2H-SnS2 was studied in BLYP (remark: it relaxed far from the starting structure), where its maximum phonon frequency at Γ with the non-analytical term correction equals 320 cm^-1.